DFT results

Crystal; Symmetry; Functional; Unit-cell volume [Å³]; Number of atoms in the cell
Ta4Ni; I4/m; PBE; 169.5; 10